r2SCAN meta-GGA run on Fe2TiSi [P4/mmm] finished: interband ε2 at 0.5 eV = 5.6, interband ε2 at 0.75 eV = 6.5, interband ε2 at 1 eV = 22, interband ε2 at 1.25 eV = 20, interband ε2 at 1.5 eV = 19, interband ε2 at 2 eV = 24
r2SCAN+U run on CoLa5O16Re3 [P-1, no. 2] finished: valence-band effective DOS at 300 K = 1.8e+20 cm⁻³, splitting between the top valence band and the next same-spin band = 0.15 eV, magnitude of the VBM offset between spin channels = 0.29 eV
HSE06 hybrid DFT run on alpha-Fe2O3 [R-3c] finished: high-frequency dielectric constant = 6.10, refraction index = 2.47, birefringence Δn = 0.112, sub-bandgap reflectance = 0.179, electronic polarizability volume = 7.62 Å³ per formula unit; vs observed: electronic permittivity = 7 (α, in the basal plane, 298 K, infrared-active phonon modes), refractive index = 3.22 (hematite, at 589 nm), size of the birefringence = 0.28 (hematite, at 589 nm, approximate)
HSE06 with spin-orbit coupling where it matters, at 300 K run on AcGaO3 [Pm-3m], carriers: holes finished: HSE06 density-of-states hole mass mdh = 6.18 m_e
HSE06 hybrid DFT run on beta-Ag2HgI4 (001) surface, terminated by a half layer of Ag, with 2 I beneath, from the bulk band edges finished: conduction band minimum below the vacuum level = 4.41 eV
r2SCAN meta-GGA run on Mg5Zn3 [P63/mcm] finished: CIE 1976 lightness = 95, CIELAB a* = 0.00, color parameter b* = 0.00, metric chroma C*ab = 0.00
r2SCAN with spin–orbit coupling run on AgSSe2SrY [Cmcm, no. 63], holes finished: thermopower at 600 K for a doping level of 1e+18 cm⁻³ = 604 uV/K, thermopower at 600 K for a doping level of 1e+19 cm⁻³ = 407 uV/K, thermopower at 600 K for a doping level of 1e+20 cm⁻³ = 225 uV/K, thermopower at 600 K for a doping level of 1e+21 cm⁻³ = 97 uV/K
GGA-PBEsol run on AsGaInSb [R3m, no. 160] finished: lowest optical-branch frequency at the BZ center (negative for an imaginary mode) = 29.41 cm^-1
WC run on AlC2Nb5 [P-6m2, no. 187] finished: density of states within about 0.2 eV of the Fermi energy = 0.605 states/eV per atom
r2SCAN with HSE06 band edges run on cubic diamond (C), Ag_i defect, in the growth environment that most promotes this defect finished: formation energy at the VBM for charge state +1 = 23.44 eV, formation energy at the VBM for charge state 0 = 26.06 eV
r2SCAN meta-GGA run on Cu2Au6In [C2/m] finished: σ_abs/V for a small spherical nanoparticle in water at λ = 400–700 nm = 26 μm²/μm³, σ_abs/V for a small spherical nanoparticle in water at λ = 700–1350 nm = 1.4 μm²/μm³
r2SCAN meta-GGA run on Al2Co2IrMn2Pt [P-4m2, no. 115] finished: net spin moment = 1.15 Bohr magnetons per atom
r2SCAN meta-GGA run on CaAuSn2 [Cmcm] finished: Fermi-level DOS projected onto Ca 3d orbitals (per eV per Ca atom) = 0.26, Fermi-level DOS projected onto Au 5d orbitals (per eV per Au atom) = 0.075, Fermi-level DOS projected onto Sn 5s orbitals (per eV per Sn atom) = 0.053, Fermi-level DOS projected onto Sn 5p orbitals (per eV per Sn atom) = 0.29
r2SCAN meta-GGA run on Ca3Pd3Ga8 [C2/m] finished: interband ε2 at 3 eV = 12, interband ε2 at 5 eV = 6.2
r2SCAN meta-GGA run on Hg4Ni [Im-3m, no. 229] finished: Bader volume averaged over Ni sites = 12.3 Å3, Bader volume averaged over Hg sites = 24.9 Å3
r2SCAN+rVV10 with HSE06 band edges run on R-3m PtTe(0001) on P42/mmc PtS(101) (remark: this method failed a lab check: a barrier's change between two metals on one substrate) finished: n-type SBH = 0.81 eV, p-type SBH = 0.75 eV
r2SCAN and PBEsol+U run on Cr4CuInS8 [F-43m, no. 216] finished: piezoelectric stress coefficient e33 maximized over crystal orientation = 0.15 C m⁻², piezoelectric coefficient d33 maximized over crystal orientation = 1.5 pC/N, highest piezoelectric d constant for shear deformation = 2.7 pC/N, magnitude of the hydrostatic piezoelectric strain constant = 0.0 pC/N, maximum g33 over all directions = 13.4 mV m/N, highest electromechanical coupling constant K² (thickness mode) = 0.1 %
r2SCAN+U run on alpha′-NaO5V2 finished: formation energy from the elements = -2.42 eV per atom
GLLB-SC run on Ca2ScAgS4 [P2/m], -1.2% uniaxial strain along [100] (remark: doubtful) finished: conduction-band effective mass = 0.65 m_e
HSE06 hybrid DFT run on Ba2YS3, (010) film, about 13 Å thick (on the ordered crystal's own axes), with O for the outermost S finished: work function = 2.46 eV
r2SCAN+rVV10 run on Pm-3n V3Si(100) on P4/nmm LaSF(001) finished: minimum atom–atom distance between film and substrate = 2.37 angstrom, interfacial dipole shift = -0.37 eV
r2SCAN meta-GGA run on BBaS4Y [P21/m, no. 11] (remark: has imaginary modes; without LO-TO splitting) finished: maximum zone-center phonon frequency (no LO-TO splitting) = 641 cm^-1
r2SCAN+rVV10 run on As [Cmce, no. 64] finished: geometric thickness of one layer (without vdW radii) = 2.36 angstrom, d_interlayer (bulk) = 5.56 angstrom, shortest distance between atoms in adjacent layers = 3.72 angstrom
r2SCAN meta-GGA run on Y2IrSi2 [P4/mbm] finished: formation energy from the elements = -1.01 eV per atom
r2SCAN meta-GGA run on Bi2O4Zn [C2/m, no. 12] finished: calculated band gap volume deformation potential = 0.61 eV, calculated dE_g^dir/d ln V = -0.37 eV
DFT-LDA run on Bi3AsS3 [P21/m], (010) surface, 8.2 Å film finished: calculated min. direct gap = 0.616 eV
r2SCAN+U run on Li3Mn2O5 [P-1, no. 2] finished: conduction-band effective mass = 3.30 m_e
PBEsol+DMFT run on CoFe3Sn8 [P422, no. 89] (remark: not the ground state) finished: highest long-lived on-site d-electron moment in the paramagnetic (PM) phase = 1.576 μB, maximum instantaneous local moment of a d shell = 2.193 μB, quasiparticle mass enhancement factor m*/mb = 3.503
DFT-LDA run on Ag2V3 [I4/mmm, no. 139] (remark: doubtful: it includes the strain energy of another functional's geometry) finished: formation energy from the elements = 0.15 eV per atom
r2SCAN meta-GGA run on Ag2BInO4 [I-4, no. 82] finished: net spin moment = 0.00 Bohr magnetons per atom
r2SCAN meta-GGA run on Cu5Ni2Rh [Pbam, no. 55] finished: σ_abs/V for a small spherical nanoparticle in water at λ = 400–700 nm = 16 μm²/μm³, σ_abs/V for a small spherical nanoparticle in water at λ = 700–1350 nm = 3.5 μm²/μm³
HSE06 hybrid DFT run on Pd3PtS6Tl2 [P-3m1, no. 164] finished: calculated band gap Eg = 1.48 eV